- C₁₉H₁₂BrN₃O₂ (space group P1̄): r2SCAN+rVV10 energy above the hull (EAH) 343 meV atom⁻¹, atomisation energy per atom 5.29 eV/atom, mass density 1.64 g/cm^3
- PaCsTe₂Cl (space group P2₁/m): r2SCAN+rVV10 energy above the hull (EAH) 22 meV atom⁻¹, atomisation energy per atom 4.34 eV/atom, mass density 5.47 g/cm^3, ΔEf with SOC -1.545 eV/atom
- AgMnF4 (space group I41md): r2SCAN+U energy above the hull (EAH) 40 meV atom⁻¹, mass density 4.63 g/cm^3
- CuTm₂B₄O₁₀ (space group P2₁/c): DFT-r2SCAN (remark: 4f levels left out) energy above the hull (EAH) 1 meV atom⁻¹, mass density 6.69 g/cm^3, net moment of the non-4f electrons 1 μB per formula unit
- Cu3Zn(OH)6Cl2 (space group P-3m1): r2SCAN+U+rVV10 energy above the hull (EAH) 5 meV atom⁻¹, mass density 3.72 g/cm^3
- TlCsSiTeSe₂ (space group C2/m): r2SCAN+rVV10 energy above the hull (EAH) 35 meV atom⁻¹, atomisation energy per atom 3.39 eV/atom, mass density 5.20 g/cm^3, ΔEf with SOC -0.727 eV/atom
- BiCuO3 (space group P21/c): DFT-r2SCAN energy above the hull (EAH) 52 meV atom⁻¹, atomisation energy per atom 3.87 eV/atom, mass density 7.82 g/cm^3, ΔEf with SOC -0.847 eV/atom
- C7H7ClN4O (space group P-1): r2SCAN+rVV10 energy above the hull (EAH) 379 meV atom⁻¹, atomisation energy per atom 4.72 eV/atom, mass density 1.63 g/cm^3
- NpCa₂Cs₂S₆ (space group C2/m): r2SCAN+rVV10 energy above the hull (EAH) 90 meV atom⁻¹, atomisation energy per atom 4.45 eV/atom, mass density 3.80 g/cm^3, ΔEf with SOC -1.798 eV/atom
- ZrEuF₇ (space group P2₁): DFT-r2SCAN energy above the hull (EAH) 23 meV atom⁻¹, atomisation energy per atom 5.56 eV/atom, mass density 4.31 g/cm^3
- UPCl10 (space group P-1): r2SCAN+rVV10 energy above the hull (EAH) 0.0 meV atom⁻¹, atomisation energy per atom 3.36 eV/atom, mass density 3.13 g/cm^3, ΔEf with SOC -1.485 eV/atom
- Fr₈CmO₆ (space group P1̄): r2SCAN+rVV10 energy above the hull (EAH) 41 meV atom⁻¹, mass density 7.91 g/cm^3, total magnetization 6 μB per formula unit, ΔEf with SOC -1.554 eV/atom
- ZrHg₃Te₂Br₆ (space group C2/m): r2SCAN+rVV10 energy above the hull (EAH) 34 meV atom⁻¹, atomisation energy per atom 2.71 eV/atom, mass density 6.07 g/cm^3, ΔEf with SOC -0.860 eV/atom
- SnMnLi₂Cl₈ (space group P2/m): r2SCAN+U+rVV10 energy above the hull (EAH) 49 meV atom⁻¹, mass density 2.94 g/cm^3, ΔEf with SOC -1.539 eV/atom
- Zn₂Cd₃TeSe₄ (space group Imm2): r2SCAN+rVV10 energy above the hull (EAH) 29 meV atom⁻¹, atomisation energy per atom 2.76 eV/atom, mass density 5.64 g/cm^3, ΔEf with SOC -0.693 eV/atom
- GaIn₅Br₆ (space group C2/m): r2SCAN+rVV10 energy above the hull (EAH) 87 meV atom⁻¹, atomisation energy per atom 2.74 eV/atom, mass density 4.84 g/cm^3
- Cs₄HTeBr (space group I4mm): r2SCAN+rVV10 energy above the hull (EAH) 59 meV atom⁻¹, atomisation energy per atom 2.53 eV/atom, mass density 4.00 g/cm^3, ΔEf with SOC -1.177 eV/atom
- TlCsGeTe₃ (space group P1̄): r2SCAN+rVV10 energy above the hull (EAH) 16 meV atom⁻¹, atomisation energy per atom 2.97 eV/atom, mass density 5.66 g/cm^3, ΔEf with SOC -0.499 eV/atom
- MnSr₆O₈ (space group Fm3̄m): r2SCAN+U energy above the hull (EAH) 98 meV atom⁻¹, mass density 4.71 g/cm^3
- RbAtBr₂ (space group R3̄m): r2SCAN+rVV10 energy above the hull (EAH) 63 meV atom⁻¹, mass density 3.60 g/cm^3, ΔEf with SOC -1.039 eV/atom
- Hg₃Te₂Cl₂ (space group I2₁3): r2SCAN+rVV10 energy above the hull (EAH) 0.0 meV atom⁻¹, atomisation energy per atom 1.96 eV/atom, mass density 7.63 g/cm^3, ΔEf with SOC -0.546 eV/atom [measured: density = 7.12 g/cm³ (powder)]
- GeSi₂As₃ (space group C2/m): r2SCAN+rVV10 energy above the hull (EAH) 7 meV atom⁻¹, atomisation energy per atom 3.90 eV/atom, mass density 4.22 g/cm^3
- orthorhombic thulium orthoferrite: r2SCAN+U (remark: 4f levels left out) energy above the hull (EAH) 0.0 meV atom⁻¹, mass density 8.27 g/cm^3, net moment of the non-4f electrons 0.00 μB per formula unit [measured: density = 8.155 g/cm³ (single crystal, X-ray density, X-ray diffraction)]
- Au₂B₂SeS₃ (space group C2): DFT-r2SCAN energy above the hull (EAH) 252 meV atom⁻¹, atomisation energy per atom 3.92 eV/atom, mass density 7.33 g/cm^3, ΔEf with SOC -0.084 eV/atom
- lead zirconate (space group P4mm): DFT-r2SCAN energy above the hull (EAH) 48 meV atom⁻¹, atomisation energy per atom 6.10 eV/atom, mass density 7.86 g/cm^3, ΔEf with SOC -2.632 eV/atom [measured: PbZrO3 (Pbam): density = 8.3 g/cm³]
- YSr₂AsO₆ (space group Fm3̄m): DFT-r2SCAN energy above the hull (EAH) 67 meV atom⁻¹, atomisation energy per atom 5.60 eV/atom, mass density 5.56 g/cm^3
- In2S3 (space group Fddd): DFT-r2SCAN energy above the hull (EAH) 34 meV atom⁻¹, atomisation energy per atom 3.47 eV/atom, mass density 4.69 g/cm^3 [measured: In2S3 (I41/amd): cohesive energy = 3.45 eV per atom (heats of formation), density = 4.63 g/cm³]
- NpAc₂K₃Se₆ (space group C2/m): r2SCAN+rVV10 energy above the hull (EAH) 6 meV atom⁻¹, atomisation energy per atom 4.62 eV/atom, mass density 5.41 g/cm^3, ΔEf with SOC -1.959 eV/atom
- K3Pb2TaS6 (space group C2/m): r2SCAN+rVV10 energy above the hull (EAH) 41 meV atom⁻¹, atomisation energy per atom 4.15 eV/atom, mass density 4.89 g/cm^3, ΔEf with SOC -1.128 eV/atom
- Al9CrO12(BO3)2 (space group P1): r2SCAN+U energy above the hull (EAH) 7 meV atom⁻¹, mass density 3.02 g/cm^3
- KY2NbO6 (space group C2/m): DFT-r2SCAN energy above the hull (EAH) 13 meV atom⁻¹, atomisation energy per atom 6.57 eV/atom, mass density 4.84 g/cm^3
- Cu₂Nd₂O₅ (space group Pbam): DFT-r2SCAN (remark: 4f levels left out) energy above the hull (EAH) 31 meV atom⁻¹, mass density 7.65 g/cm^3, net moment of the non-4f electrons 0.00 μB per formula unit